DFT results

Mn2FeSe4 [C2/m] was studied in r²SCAN, where its unit cell volume equals 278.6 Å³, its number of atoms in the cell equals 14 and its volume per atom equals 19.90 Å³.
Within SevenNet-0 (machine-learned potential), Cu2GaAlO4 [Pc] is found to have a unit cell volume of 190.3 Å³, a number of formula units Z of 2 and a volume per atom of 11.90 Å³.
ScZr4In [Cmmm] was studied in r²SCAN, where its unit cell volume equals 276.1 Å³ and its number of atoms in the cell equals 12.
BaPd2Zn2 [Fddd] was studied in r²SCAN, where its unit cell volume (Z = 8) equals 896.4 Å³.
Na2PtCl6 [Fm-3m] was studied in r²SCAN+rVV10, where its unit cell volume equals 853.2 Å³ and its number of formula units Z equals 4.
Within r²SCAN+rVV10, AlIn3N3As [Pm] is found to have a unit cell volume (8 atoms) of 132.3 Å³ and a volume per atom of 16.54 Å³.
SrLu2S2H4 [I4/mmm] was studied in r²SCAN, where its unit cell volume (Z = 2) equals 262.0 Å³.
CsCu3S3 [P-62m] was studied in r²SCAN+rVV10, where its unit cell volume (Z = 1) equals 218.0 Å³.
Within PBEsol, Mn2Pt2PdNi [P4mm] is found to have a unit cell volume of 82.20 Å³, a number of atoms in the cell of 6 and a volume per atom of 13.70 Å³.
Within PBE, TaSi2N4 [P63/mmc] is found to have a unit cell volume (14 atoms) of 164.5 Å³.
HfW3Mo2N6 [C2/m] was studied in LDA, where its unit cell volume equals 239.6 Å³ and its number of atoms in the cell equals 24.
Within r²SCAN, CaCdF4 [R-3m] is found to have a unit cell volume (hexagonal axes) of 238.1 Å³ and a number of atoms in the cell of 18.
Within PET-OMat-S (machine-learned potential), magnesiochromite (MgCr2O4) (remark: not the ground state) is found to have a unit cell volume (Z = 8) of 611.2 Å³.
HfAuCuZn [F-43m] was studied in PET-OMat-S (machine-learned potential), where its unit cell volume equals 261.8 Å³, its number of atoms in the cell equals 16 and its volume per atom equals 16.36 Å³.
W3Ti2Si2C7 [R3m] was studied in r²SCAN, where its unit cell volume (hexagonal axes, 42 atoms) equals 513.7 Å³ and its volume per atom equals 12.23 Å³.
MgAuGa [P4/nmm] was studied in r²SCAN, where its unit cell volume equals 110.3 Å³ and its number of atoms in the cell equals 6.